Calculated properties

r2SCAN+rVV10, harmonic predicts that Ti3W2N6 (R-3m) has an upper bound over lower bound of the lowest forbidden phonon frequency range (DFT-r2SCAN, 1 if there is none) of 1.21, a zero-point energy (ZPE) calculated with r2SCAN of 72.5 meV/atom and a harmonic vibrational entropy at 298 K from r2SCAN of 186 J/(mol K).